According to MACE-MPA-0 (machine-learned potential), RhGa₂Al₆ (P6̄2m, no. 189) has an isotropic shear modulus μ (Hill approximation) of 19.30 GPa, an E_VRH of 53.73 GPa, an elastic constant C11 of 137.2 GPa, an elastic constant C12 of 80.04 GPa, an elastic constant C13 of 81.24 GPa and an elastic constant C33 of 74.62 GPa.
According to DFT-r2SCAN, Mg₄Ag₃PtSb₄ (P4̄3m, no. 215) (remark: doubtful) has an enthalpy of mixing ΔH_mix from the F4̄3m end members MgPtSb and MgAgSb of -6.141 meV atom⁻¹.